Crystal; Space group; System; Method; Remark; Volume [A^3/atom]
TaHS; P-3m1, no. 164; -; r2SCAN+rVV10; -; 13.5
In4ZnP4S; R3m, no. 160; -; r2SCAN+rVV10; -; 24.4
ScMg2S3; P-3m1, no. 164; -; r2SCAN+rVV10; -; 17.5
Ba3ZrTi2O9; Pmm2; +2% biaxial strain in the (010) plane; rigid-ion Morse (force field); doubtful; 13.9
CrV4; I4/m, no. 87; -; r2SCAN meta-GGA; -; 12.8
Ti3Y3O8Se2; P21/m, no. 11; -; r2SCAN+U; -; 14.4
AgBSe2; P-1, no. 2; -; r2SCAN+rVV10; -; 24.9
Ni2CoV2Si4; P3m1, no. 156; -; MACE-MPA-0 (machine-learned potential); -; 13.7
Sn2In3Cu3Pt2Hf5; Cm, no. 8; -; r2SCAN+rVV10; -; 20.1
Sr4As2O; I4/mmm; -; r2SCAN+rVV10; -; 27.1
Cd0.625Zn0.375GeP2; I-42d; random alloy; r2SCAN meta-GGA; -; 21.5
LaYCo; Immm; at 2 GPa; PET-OMat-S (machine-learned potential); -; 25.0
HgSnSe; Cmme; at 4.5 GPa; GGA-PBEsol; -; 23.5
Al2Rb2Se3S; P1, no. 1; -; HSE06 hybrid DFT; -; 32.0
KHg4; I4/mmm; no spin; r2SCAN meta-GGA; -; 30.8
AlCaAtO6; P-31c, no. 163; -; r2SCAN meta-GGA; -; 12.9